First-principles data

Crystal; Space group; Theory; Fröhlich α (electrons); Binding energy of the electron polaron [meV]; Electron polaron effective mass [m_e]; Hole–LO-phonon Fröhlich coupling α_h; Binding energy E_pol of a hole polaron [meV]; Polaronic hole mass [m_e]
pyrite-type MgSe₂; Pa3̄; DFT (r2SCAN); 0.927; 34; 0.82; 1.16; 42; 1.1